Calculated properties

At the r²SCAN level, Li2EuSiO4 (space group I-42m) shows a NN Si–O separation of 1.64 angstrom, a NN Li–O separation of 2.01 angstrom and a NN Eu–O separation of 2.49 angstrom.
According to r²SCAN, the Zr-Zn compound Zr2Zn (space group Cmcm) has a calculated band gap of 0.00 eV.
According to r²SCAN, the (100) surface of CoB (space group Pnma) (ending in Co over B) has an average surface stress (fxx + fyy)/2 (positive in tension) of 2.0 N/m.
According to r²SCAN, lead chromium osmium oxide (PbCrOsO6) (space group P312) has a Vzz at the Pb nucleus of -3.77 ×10²¹ V/m², an asymmetry parameter η of the Pb EFG tensor of 0.00, a Vzz at the Cr nucleus of -1.27 ×10²¹ V/m², an asymmetry parameter η of the Cr EFG tensor of 0.00, a magnitude of CQ(Cr) of 4.59 MHz and a highest NQR transition frequency for Cr of 2.30 MHz.
At the r²SCAN level, gallium aluminum antimonide (Ga5AlSb6) (space group Pmm2) shows a wavenumber of the lowest-lying optical phonon at the Brillouin zone centre (negative if imaginary) of 44.63 cm⁻¹.
According to r²SCAN, Cs2AgPdF6 (space group Fm-3m) has an ε2 at 3 eV excluding the intraband (Drude) term of 1.2 and an ε2 at 5 eV excluding the intraband (Drude) term of 0.60.
According to r²SCAN, Sr2CaPt9 (space group R-3m) has a plasma frequency of 3.33 eV, an rms Fermi velocity ⟨v_F²⟩^(1/2) of 3.79 ×10⁵ m/s, a λ × ρ0 of 19.0 ×10⁻¹⁶ Ω m², a smallest principal plasma frequency of 2.27 eV, a maximum plasma frequency of 3.74 eV and a product of bulk resistivity and mean free path (ρ0λ) along the optimal axis of 15.5 ×10⁻¹⁶ Ω m².
At the r²SCAN level, a neutral N-site vacancy in scandium molybdenum nitride (ScMo4N6) (space group P-31m) shows a change in net spin moment caused by a single vacancy of 0.00 μB.
At the r²SCAN level, the 99Ru Mössbauer spectrum of Sc-Ru-Rh-In compound Sc4Ru2RhIn (space group R-3m) shows an isomeric shift of ruthenium referred to Ru metal of -0.08 mm/s, a nuclear quadrupole coupling constant of ruthenium of -0.22 mm/s, a Vzz at the Ru nucleus of -2.82 ×10²¹ V/m² and an asymmetry parameter η of the Ru EFG tensor of 0.00.
At the r²SCAN level, the Ca-Ag-Al compound CaAgAl (space group Imma) shows a calculated band gap of 0.00 eV.
According to HSE, silver manganese lead selenide (Ag2MnPbSe4) (space group I-42m) (remark: without LO-TO splitting) has a highest phonon wavenumber at q = 0 (without LO–TO splitting) of 211 cm⁻¹.
At the HSE level, Al6N5P (space group P31m) shows a calculated direct gap Eg,dir of 4.408 eV.